Computed values

KRb3Se2Br6Cl6 in R3m; PBE+D3(BJ); unit cell volume (hexagonal axes, 54 atoms) 1628 Å³
cadmium pyroarsenate (Cd$_2$As$_2$O$_7$) in C2/c; r2SCAN; unit cell volume (44 atoms) 603.2 Å³